{"formula": "boron phosphide", "sg": "P-6m2", "xc": "DFT-PBE", "DOS within ~0.2 eV of EF [states/eV per atom]": 0.309, "mean magnitude of the group velocity on the Fermi surface [10⁵ m/s]": 14.10, "energy difference ΔE with respect to the zincblende phase [meV atom⁻¹]": 1302}
{"formula": "rock-salt titanium carbide", "case": "(001) plane strained biaxially by -1.6%", "xc": "DFT (r2SCAN)", "DOS within ~0.2 eV of EF [states/eV per atom]": 0.128, "free-carrier plasma energy averaged over all directions [eV]": 3.799, "ħω_p,ab [eV]": 3.815, "intraband plasma energy for polarisation parallel to the c axis [eV]": 3.767, "ρ0λ averaged over transport directions [10⁻¹⁶ Ω m²]": 23.82, "in-plane ρλ product [10⁻¹⁶ Ω m²]": 23.66}
{"formula": "AgAl4", "sg": "I4/m", "case": "on the lattice of CuAl4", "xc": "DFT (r2SCAN)", "DOS within ~0.2 eV of EF [states/eV per atom]": 0.319, "free-carrier plasma energy averaged over all directions [eV]": 9.645, "ħω_p,ab [eV]": 9.233, "intraband plasma energy for polarisation parallel to the c axis [eV]": 10.42, "ρ0λ averaged over transport directions [10⁻¹⁶ Ω m²]": 7.212, "in-plane ρλ product [10⁻¹⁶ Ω m²]": 7.958}
{"formula": "Ag2PdSn (001) surface", "sg": "Pmmn", "case": "10.3 Å thin film", "xc": "DFT (LDA)", "DOS within ~0.2 eV of EF [states/eV per atom]": 0.336}